{"formula": "wurtzite CdS", "case": "uniaxially strained by -1.5% along [11̄00]", "xc": "PBEsol0", "computed E_gap [eV]": 2.4, "measured": "unstrained CdS (wurtzite, P63mc): band gap 2.5 eV (bulk)"}